monoclinic Mo<sub>2</sub>FeNi<sub>6</sub> (C2/m) / DFT (r2SCAN) / net magnetization 0.00 Bohr magnetons per atom